Simulation summary

Crystal & Space group & Method & Result \\
\hline
I₄In₂LiNa & P2/m & r2SCAN+rVV10 & EFG Vzz (Na) 0.108 ×10²¹ V/m²; EFG asymmetry (Na) 0.76; magnitude of e²qQ/h at the Na site 0.272 MHz; highest nuclear quadrupole resonance frequency of sodium 0.149 MHz; EFG Vzz (Li) 0.007 ×10²¹ V/m²; EFG asymmetry (Li) 0.23 \\
Cu₅Ga₂Pd & Pbam & r2SCAN & EFG Vzz (Pd) -5.67 ×10²¹ V/m²; EFG asymmetry (Pd) 0.26; magnitude of e²qQ/h at the Pd site 90.6 MHz; highest nuclear quadrupole resonance frequency of palladium 26.8 MHz; EFG Vzz (Ga) 2.08 ×10²¹ V/m²; EFG asymmetry (Ga) 0.39 \\
C11H9N5OS & P-1 & r2SCAN+rVV10 & EFG Vzz (O) 13.7 ×10²¹ V/m²; EFG asymmetry (O) 0.18; magnitude of e²qQ/h at the O site 8.50 MHz; highest nuclear quadrupole resonance frequency of oxygen 2.53 MHz; EFG Vzz (S) 20.9 ×10²¹ V/m²; EFG asymmetry (S) 0.72 \\
ScPd2ZnGa2 & P-3m1 & r2SCAN & EFG Vzz (Sc) -1.74 ×10²¹ V/m²; EFG asymmetry (Sc) 0.00; magnitude of e²qQ/h at the Sc site 9.25 MHz; highest nuclear quadrupole resonance frequency of scandium 1.98 MHz; EFG Vzz (Pd) 5.56 ×10²¹ V/m²; EFG asymmetry (Pd) 0.00 \\
NiO₁₆P₄Sn₃ & Pm & r2SCAN+U & EFG Vzz (Ni) -6.86 ×10²¹ V/m²; EFG asymmetry (Ni) 0.00; magnitude of e²qQ/h at the Ni site 26.9 MHz; highest nuclear quadrupole resonance frequency of nickel 13.4 MHz \\
ordered NbGa₀.₅Al₀.₅ & P2₁/m & r2SCAN & EFG Vzz (Ga) 2.12 ×10²¹ V/m²; EFG asymmetry (Ga) 0.15; magnitude of e²qQ/h at the Ga site 8.77 MHz; highest nuclear quadrupole resonance frequency of gallium 4.40 MHz; EFG Vzz (Al) -0.63 ×10²¹ V/m²; EFG asymmetry (Al) 0.53 \\
CrPt6Cu5 & Immm & r2SCAN & EFG Vzz (Cr) 0.23 ×10²¹ V/m² \\
Fe₂MgO₉P₂ & Pnma & r2SCAN+U & EFG Vzz (Mg) 0.45 ×10²¹ V/m²; EFG asymmetry (Mg) 0.18; magnitude of e²qQ/h at the Mg site 2.14 MHz; highest nuclear quadrupole resonance frequency of magnesium 0.638 MHz \\
Li2TlBr3 & P-4m2 & r2SCAN+rVV10 & EFG Vzz (Li) 0.008 ×10²¹ V/m²; EFG asymmetry (Li) 0.73; magnitude of e²qQ/h at the Li site 0.0079 MHz; highest nuclear quadrupole resonance frequency of lithium 0.0043 MHz; EFG Vzz (Tl) 0.118 ×10²¹ V/m²; EFG asymmetry (Tl) 0.00 \\
orthorhombic manganese germanium nitride & - & r2SCAN & EFG Vzz (Mn) 1.99 ×10²¹ V/m²; EFG asymmetry (Mn) 0.88; magnitude of e²qQ/h at the Mn site 15.9 MHz; highest nuclear quadrupole resonance frequency of manganese 4.29 MHz; EFG Vzz (Ge) -0.79 ×10²¹ V/m²; EFG asymmetry (Ge) 0.83 \\
Al₅Sc₄Ti & P4/mmm & r2SCAN & EFG Vzz (Ti) 1.06 ×10²¹ V/m²; EFG asymmetry (Ti) 0.00; magnitude of e²qQ/h at the Ti site 6.34 MHz; highest nuclear quadrupole resonance frequency of titanium 1.36 MHz \\
CaAlSi & P63/mmc & r2SCAN & EFG Vzz (Al) 1.57 ×10²¹ V/m²; EFG asymmetry (Al) 0.00; magnitude of e²qQ/h at the Al site 5.56 MHz; highest nuclear quadrupole resonance frequency of aluminum 1.67 MHz; EFG Vzz (Si) -0.10 ×10²¹ V/m²; EFG asymmetry (Si) 0.00 \\